Calculated properties

Ti6Ni7Al16 (space group Fm-3m)
functional: r2SCAN
total spin moment per formula unit: 0.00 μB

MnMoN2 (space group P6_3/mmc)
functional: r2SCAN
total magnetic moment: 0.00 μB/formula unit

NaSrAlH2F4 (space group P3)
functional: r2SCAN+rVV10
M_tot per f.u.: 0.00 μ_B

VBr2 (space group P-3m1)
functional: HSE06+D3(BJ)
remark: other calculations of this phase find no net moment
total magnetic moment: 3.0 μB per formula unit

titanite (calcium titanium silicate) (space group C2/c)
functional: PBE0
total magnetic moment per formula unit: 0.00 μB

Ca2MgTaO6 (space group P21/c)
functional: r2SCAN
net magnetic moment: 1.0 μB/formula unit

CdZnAsI (space group Pna2_1)
functional: r2SCANh
M_tot per f.u.: 0.00 μ_B

MnGe6Se8 (space group R-3)
functional: r2SCAN+rVV10
total magnetic moment: 3.0 μB/formula unit

calcite-type iron borate
functional: r2SCAN
total spin moment: 0.00 μB/formula unit

Zr3NiAl2N (space group Fd-3m)
functional: PBEsol
net magnetic moment: 0.00 μB per formula unit

AgAl(SeO4)2 (space group C2/m)
functional: r2SCAN
total spin moment per formula unit: 0.00 μB

monoclinic Nb6C5
functional: PBE
total magnetic moment: 0.00 μB per formula unit

MnPtO4 (space group C2/m)
functional: r2SCAN+rVV10
remark: another spin order may be lower
net moment: 3.0 μB/formula unit

Ca4GdO(BO3)3 (space group Cm)
functional: PBE+D3
remark: in its own antiferromagnetic order
magnetic moment: 0.00 μB/formula unit

Si9Sb (space group P2/m)
functional: r2SCAN+rVV10
total spin moment per formula unit: 0.00 μB

barium calcium tungstate (space group R-3)
functional: r2SCAN+U
magnetic moment: 0.00 μB/formula unit